crystal; symmetry; functional; result
CaTaN2; R-3m; r2SCAN meta-GGA; "unit-cell volume (hexagonal axes) 144.2 Å³; number of formula units Z 3"
SrSnS3; Pnma; r2SCAN meta-GGA; "unit-cell volume (Z = 4) 459.4 Å³; volume per atom 22.97 Å³"
SrZn2P2; P-3m1; PBE+rVV10L; "unit-cell volume 102.9 Å³; number of formula units Z 1"
CaAl4O7; C2/c; SCAN; unit-cell volume (Z = 4) 592.3 Å³
K2LiFe3Se4; Cm; r2SCAN meta-GGA; unit-cell volume (Z = 2) 444.2 Å³
Rb2HOCl; P21/m; SevenNet-l3i5 (machine-learned potential); "unit-cell volume 259.7 Å³; number of formula units Z 2"
LaAlTa2S8; Cm; DFT (PBE); unit-cell volume (24 atoms) 579.5 Å³
Hf5C4O; Immm; DFT-LDA; "unit-cell volume 237.4 Å³; number of atoms in the cell 20; volume per atom 11.87 Å³"
Pt3Pd; P6_3/mmc; MACE-MPA-0 (machine-learned potential); unit-cell volume (Z = 2) 125.5 Å³
InGaTe3; Cc; r²SCAN+rVV10; "unit-cell volume 674.4 Å³; number of formula units Z 4; volume per atom 33.72 Å³"
Ba2CuAgBi2; P-6m2; HSE06 hybrid DFT; "unit-cell volume 195.1 Å³; number of formula units Z 1; volume per atom 32.51 Å³"
BaVNiSb2; I-4m2; r²SCAN+rVV10; "unit-cell volume 249.6 Å³; number of formula units Z 2"
HfAuSn; F-43m; DFT-LDA; "unit-cell volume 258.4 Å³; number of formula units Z 4"
VO2; Pbcn; PET-OMat-S (machine-learned potential); "unit-cell volume (Z = 4) 122.7 Å³; volume per atom 10.23 Å³"
ordered In0.5Ga0.5N; Pmc2_1; PET-OMat-S+D3(BJ) (machine-learned potential); "unit-cell volume (8 atoms) 108.0 Å³; volume per atom 13.50 Å³"
wurtzite HgTe; P6_3mc; SevenNet-l3i5 (machine-learned potential); "unit-cell volume 148.1 Å³; number of formula units Z 2"